Simulation summary

Task: estimate the r2SCAN result for monoclinic PdAuO₂ (C2/m).
Answer: ε2^inter(0.5 eV) 5.0, ε2^inter(0.75 eV) 18, ε2^inter(1 eV) 15, ε2^inter(1.25 eV) 13, ε2^inter(1.5 eV) 11 and ε2^inter(2 eV) 12

Q: What does r2SCAN give for tetragonal TaNi₄P₂ (P4₂/mnm)?
A: The ε2^inter(3 eV) is 13 and the ε2^inter(5 eV) is 9.2.